First-principles data

compound, symmetry, functional, remark, magnetic moment [μB/formula unit]
MgCoO₂, "R-3m, #166", PW91, other calculations of this phase find no net moment, 3.0
MnFe₅GeGa, "Amm2, #38", PBEsol, another spin order may be lower, 11.32
Y₂Co₂Se₅, "P4₂/nmc, #137", r2SCAN+rVV10, -, 0.00
PdTiTe₂, "P2₁/c, #14", r2SCAN+rVV10, -, 0.00
Y₆Bi₂Se₅S₇, "Pm, #6", r2SCAN+D4, -, 0.00
Tb₂HfAl₉, "P4/mmm, #123", r2SCAN, 4f moments left out, 0.00
C10H24N2NiO6, C2, vdW-DF-cx, -, 2.00
ZrWN₂, "Pnma, #62", r2SCAN, -, 0.00